{"formula": "PtCuBi₂O₆", "sg": "P2₁/c", "xc": "r²SCAN", "hole mass 15° off the c-axis [m_e]": 2.4, "valence-band hole effective mass at an angle of 15° to the reciprocal axis a* [m_e]": 3.0, "hole mass along the b-axis [m_e]": 3.5}
{"formula": "NaBiC₂O₆", "sg": "Pmc2₁", "xc": "r²SCAN", "hole effective mass along a [m_e]": 2.1, "hole mass along the b-axis [m_e]": 5.7, "effective hole mass along the crystallographic c axis [m_e]": 21}
{"formula": "FrCmSe₄", "sg": "P4/nbm", "xc": "r2SCAN+rVV10", "effective mass of holes in the a–b plane [m_e]": 0.40}
{"formula": "GaPbBrCl₂", "sg": "P2₁/m", "xc": "r2SCAN+rVV10", "hole effective mass mh* at 2° from [100] [m_e]": 1.4, "hole effective mass at 2° from the normal to the ab plane [m_e]": 3.2, "hole mass along the b-axis [m_e]": 6.4}
{"formula": "SnMnS₄", "sg": "P2/m", "xc": "r2SCAN+rVV10", "hole mass 8° off the c-axis [m_e]": 0.43, "hole mass along the b-axis [m_e]": 2.7, "valence-band hole effective mass at an angle of 8° to the reciprocal axis a* [m_e]": 6.4}
{"formula": "PaPb₂Li₃S₆", "sg": "C2/m", "xc": "r²SCAN", "hole effective mass mh* at 7° from [100] [m_e]": 0.29, "hole mass along the b-axis [m_e]": 0.58, "hole effective mass at 7° from the normal to the ab plane [m_e]": 1.4}
{"formula": "SnTlLiF₄", "sg": "P2₁/m", "xc": "r²SCAN", "hole mass along the b-axis [m_e]": 0.74, "effective hole mass along the crystallographic c axis [m_e]": 2.4, "mh* (⊥ bc plane) [m_e]": 9.4}
{"formula": "ScY₃O₄Br₄", "sg": "Amm2", "xc": "r2SCAN+rVV10", "effective hole mass along the crystallographic c axis [m_e]": 1.1, "hole effective mass along a [m_e]": 2.4, "hole mass along the b-axis [m_e]": 2.5}
{"formula": "Zn₇Ca₂F₁₈", "sg": "P1̄", "xc": "r²SCAN", "effective hole mass along a direction 7 degrees from the crystallographic b axis [m_e]": 6.7, "hole effective mass at 4° from the normal to the ab plane [m_e]": 12, "valence-band hole effective mass at an angle of 10° to the reciprocal axis a* [m_e]": 21}
{"formula": "Sc₂Ag₃YSe₆", "sg": "C2/m", "xc": "r²SCAN", "hole effective mass mh* at 9° from [100] [m_e]": 0.30, "hole mass along the b-axis [m_e]": 0.38, "hole effective mass at 9° from the normal to the ab plane [m_e]": 0.68}
{"formula": "C₁₅H₁₂CoN₆O₃", "sg": "P1̄", "xc": "r2SCAN+rVV10", "hole mass 9° off [11̄1̄] [m_e]": 1.3, "hole mass 15° off [11̄1] [m_e]": 3.5, "hole mass 13° off [110] [m_e]": 20}
{"formula": "BiSF", "sg": "Pnma", "xc": "r2SCAN+rVV10", "hole effective mass along a [m_e]": 0.82, "hole mass along the b-axis [m_e]": 0.94, "effective hole mass along the crystallographic c axis [m_e]": 0.95}
{"formula": "Pb₂Zn₂KRb₃", "sg": "Pm", "xc": "r²SCAN", "hole mass 13° off [101̄] [m_e]": 0.72, "hole mass along the b-axis [m_e]": 1.1, "hole mass 16° off [101] [m_e]": 3.7}
{"formula": "CuYBaTe₃", "sg": "P2₁/m", "xc": "r2SCAN+rVV10", "hole mass along the b-axis [m_e]": 0.31, "hole mass 14° off [101] [m_e]": 1.8, "hole mass 12° off [101̄] [m_e]": 9.5}
{"formula": "Cd₃Se₂S", "sg": "Cc", "xc": "r2SCAN+rVV10", "hole effective mass at 3° from the normal to the ab plane [m_e]": 0.63, "hole effective mass mh* at 3° from [100] [m_e]": 0.92, "hole mass along the b-axis [m_e]": 0.97}
{"formula": "Fe₂CdTlBr₈", "sg": "P1", "xc": "r2SCAN+U+rVV10", "hole effective mass mh* at 9° from the b* axis [m_e]": 20}
{"formula": "NpLiNaS₃", "sg": "P2₁/m", "xc": "r²SCAN", "hole mass along the b-axis [m_e]": 4.3, "hole mass 7° off [101] [m_e]": 17}
{"formula": "VLiNa₂Cl₆", "sg": "R3", "xc": "r2SCAN+U", "effective mass of holes in the a–b plane [m_e]": 5.2, "effective hole mass along the crystallographic c axis [m_e]": 19}
{"formula": "SeBrCl₃", "sg": "Cc", "xc": "r2SCAN+rVV10", "hole mass along the b-axis [m_e]": 1.6, "hole effective mass at 11° from the normal to the ab plane [m_e]": 1.8, "hole effective mass mh* at 11° from [100] [m_e]": 3.5}
{"formula": "Bi11O16(PO4)", "sg": "P1", "xc": "r²SCAN", "hole mass 11° off [11̄1] [m_e]": 4.8, "hole mass 8° off [101̄] [m_e]": 7.2, "hole mass 6° off [111] [m_e]": 17}
{"formula": "RbNpPo2", "sg": "R-3m", "xc": "r2SCAN+rVV10", "effective mass of holes in the a–b plane [m_e]": 0.43, "effective hole mass along the crystallographic c axis [m_e]": 6.6}
{"formula": "Ga₂RaSiS₆", "sg": "P1", "xc": "r²SCAN", "hole mass 18° off [111] [m_e]": 1.2, "hole mass 9° off [101̄] [m_e]": 3.6, "hole mass 12° off [11̄1] [m_e]": 4.4}
{"formula": "InCo₄O₈", "sg": "Cm", "xc": "r2SCAN+U", "hole mass along the b-axis [m_e]": 5.1, "hole effective mass at 17° from the normal to the ab plane [m_e]": 5.2, "hole effective mass mh* at 17° from [100] [m_e]": 6.1}
{"formula": "TiMn₆O₁₂", "sg": "P1̄", "xc": "r2SCAN+U", "hole mass 13° off [111] [m_e]": 1.9, "effective hole mass along a direction 14 degrees from the crystallographic b axis [m_e]": 5.2, "hole mass 4° off [101̄] [m_e]": 9.6}
{"formula": "Bi₃YTe₆", "sg": "P2₁/m", "xc": "r2SCAN+rVV10", "effective hole mass along the crystallographic c axis [m_e]": 0.41, "hole mass along the b-axis [m_e]": 0.93, "mh* (⊥ bc plane) [m_e]": 2.4}
{"formula": "YB₅O₉", "sg": "P2₁/c", "xc": "r²SCAN", "valence-band hole effective mass at an angle of 15° to the reciprocal axis a* [m_e]": 5.0, "hole mass 15° off the c-axis [m_e]": 8.9, "hole mass along the b-axis [m_e]": 9.1}
{"formula": "C₁₂H₁₄O₂S", "sg": "P1̄", "xc": "r2SCAN+rVV10", "hole effective mass mh* at 2° from [100] [m_e]": 3.5, "hole effective mass mh* at 16° from the b* axis [m_e]": 5.8, "hole effective mass at 2° from the normal to the ab plane [m_e]": 46}
{"formula": "Ra3Y4O9", "sg": "R32", "xc": "r²SCAN", "effective mass of holes in the a–b plane [m_e]": 4.5, "effective hole mass along the crystallographic c axis [m_e]": 3.9}
{"formula": "ZnK₆S₄", "sg": "P6₃mc", "xc": "r2SCAN+rVV10", "effective mass of holes in the a–b plane [m_e]": 13, "effective hole mass along the crystallographic c axis [m_e]": 1.4}
{"formula": "TiK₂Se₃", "sg": "C2/c", "xc": "r2SCAN+rVV10", "effective hole mass along the crystallographic c axis [m_e]": 0.28, "hole mass along the b-axis [m_e]": 3.6, "mh* (⊥ bc plane) [m_e]": 21}
{"formula": "InTi₂P₃O₁₂", "sg": "R3̄c", "xc": "r2SCAN+U", "effective mass of holes in the a–b plane [m_e]": 9.4, "effective hole mass along the crystallographic c axis [m_e]": 2.5}
{"formula": "LaMo2SbO9", "sg": "C2/c", "xc": "r²SCAN", "hole mass 18° off the c-axis [m_e]": 5.1, "valence-band hole effective mass at an angle of 18° to the reciprocal axis a* [m_e]": 16, "hole mass along the b-axis [m_e]": 19}